With r2SCAN+rVV10, we obtain for AsTe (P$\bar{3}$m1) a LSPR quality factor −ε′/ε″ (λ = 633 nm) of 0.36, a total solar absorptance of an opaque surface of 26 %, a daylight transmittance of a 10 nm film of 6 %, an energy width ΔE of the hyperbolic window of 0.00 eV and a mean imaginary part of the interband dielectric function from 800 to 2500 nm of 66.